Simulation summary

crystal  space group  theory  unit cell volume [Å³]  number of formula units Z
CdGeTe2  P4/mmm  r²SCAN  109.5  1